DFT results

Q: What does EAM (force field) give for face-centered cubic gold?
A: The unit cell volume is 67.92 Å³, the number of atoms in the cell is 4 and the volume per atom is 16.98 Å³.

Task: estimate the Stillinger-Weber (force field) result for CdZnSeS in R3m.
Answer: volume of the conventional unit cell (hexagonal axes) 283.2 Å³ and number of formula units Z 3

Q: What does DFT-PBE give for ZrRuN in Pmn2₁?
A: The volume of the conventional unit cell (Z = 2) is 81.12 Å³.

Q: What does rigid-ion Morse (force field) give for tetragonal SrTiO3 in I4/mcm (remark: doubtful)?
A: The unit cell volume (20 atoms) is 241.4 Å³ and the volume per atom is 12.07 Å³.

Q: What does DFT (r2SCAN) give for CaSiF₆ (calcium fluorosilicate) in Pn-3?
A: The cell volume (Z = 4) is 458.9 Å³.

Task: estimate the DFT-PBE result for HfSi6C7 in R3m.
Answer: cell volume V (hexagonal axes, 42 atoms) 472.3 Å³

Q: What does HISS give for SrAg₅ in F-43m?
A: The conventional cell volume is 518.6 Å³, the number of formula units Z is 4 and the volume per atom is 21.61 Å³.

Q: What does DFT-PBEsol give for TiSiC2 in P-4m2?
A: The unit cell volume (Z = 2) is 92.78 Å³.

Q: What does DFT (r2SCAN) give for Si₁₁Ge in C2?
A: The unit cell volume (24 atoms) is 444.3 Å³.

Q: What does r²SCAN+rVV10 give for Zn₂Ge₂SbAs₃ in C2?
A: The cell volume V is 378.1 Å³, the number of formula units Z is 2 and the volume per atom is 23.63 Å³.

Q: What does PET-MAD-S 1.6 (machine-learned potential) give for wurtzite zinc telluride in P6₃mc?
A: The conventional cell volume (4 atoms) is 114.1 Å³ and the volume per atom is 28.52 Å³.

Task: estimate the r²SCAN+rVV10 result for PbSe2O5 in C2/c.
Answer: unit cell volume (32 atoms) 532.5 Å³ and volume per atom 16.64 Å³

Q: What does r²SCAN+U give for K₂MoF₅ in C2/c?
A: The cell volume V (32 atoms) is 562.2 Å³.

Q: What does DFT (r2SCAN) give for PdB2O4 in I-42d?
A: The unit cell volume is 779.5 Å³, the number of atoms in the cell is 84 and the volume per atom is 9.280 Å³.

Task: estimate the PET-OMat-S (machine-learned potential) result for MnFe₃Ni₄ in I4/mmm.
Answer: cell volume V 180.5 Å³ and number of formula units Z 2

Q: What does DFT-PBEsol give for MgFeO₂ in P4/mmm?
A: The volume of the conventional unit cell (4 atoms) is 39.74 Å³.

Q: What does TM give for SrSiS₃ in Pm-3m?
A: The volume of the conventional unit cell is 98.79 Å³, the number of formula units Z is 1 and the volume per atom is 19.76 Å³.

Task: estimate the vdW-DF-cx result for BiVO4 in Cmmm.
Answer: conventional cell volume 156.6 Å³ and number of formula units Z 2

Task: estimate the r²SCAN+U result for Fe2CrO4 in Imma.
Answer: unit cell volume 301.3 Å³ and number of atoms in the cell 28

Task: estimate the r²SCAN+rVV10 result for Na₂Pb₅Sn in P4/mmm.
Answer: unit cell volume (Z = 1) 225.5 Å³ and volume per atom 28.19 Å³

Task: estimate the SevenNet-0 (machine-learned potential) result for Li₂SiF₆ (lithium hexafluorosilicate) in P-31m.
Answer: unit cell volume (9 atoms) 84.80 Å³

Q: What does DFT (r2SCAN) give for Ba2RhZn4 in I4/mmm?
A: The unit cell volume is 400.1 Å³ and the number of formula units Z is 2.

Task: estimate the HISS result for CoAu₅ in Cmmm (remark: not the ground state).
Answer: unit-cell volume 202.3 Å³ and number of atoms in the cell 12

Task: estimate the DFT (r2SCAN) result for Be2CuScTe4 in C2.
Answer: unit cell volume 423.4 Å³ and number of formula units Z 2

Q: What does DFT (r2SCAN) give for FrAgS in Cmcm?
A: The conventional cell volume is 428.9 Å³ and the number of atoms in the cell is 12.

Task: estimate the MS0 result for RbLiI2O6 in Pm.
Answer: volume of the unit cell 199.7 Å³ and number of formula units Z 1

Task: estimate the hybrid DFT (HSE06) result for Nb₆WSi in Pm-3.
Answer: conventional cell volume 135.9 Å³, number of formula units Z 1 and volume per atom 16.99 Å³

Q: What does DFT-PBEsol give for BaCa₂Ta₂O₈ in R3m?
A: The unit cell volume (hexagonal axes) is 601.7 Å³, the number of formula units Z is 3 and the volume per atom is 15.43 Å³.

Q: What does DFT (r2SCAN) give for CuTiF₆ (copper(II) hexafluorotitanate) in I4/mmm?
A: The conventional cell volume (Z = 2) is 233.1 Å³.

Q: What does optB88-vdW give for SbInSe2Te in R3m?
A: The unit cell volume (hexagonal axes, Z = 3) is 445.6 Å³.

Task: estimate the DFT-PBEsol result for zinc-blende cadmium telluride in F-43m.
Answer: unit cell volume (Z = 4) 273.7 Å³ and volume per atom 34.21 Å³

Task: estimate the HSE06+D3 result for RbLiHgTe₂ in Pnma.
Answer: cell volume V (Z = 4) 593.4 Å³